| Crystal | Space group | Method | Result |
|---|---|---|---|
| Bi2O2(C4O4) | C2/m, No. 12 | r2SCAN+rVV10 | elastic constant (C11) 43.1 GPa; elastic constant (C12) 18.7 GPa; elastic constant (C13) 29.6 GPa; elastic constant (C22) 221 GPa; elastic constant (C23) 25.8 GPa; elastic constant (C33) 121 GPa |
| Hf2N | Pnnm, No. 58 | rev-vdW-DF2 | volume 15.2 Å³/atom |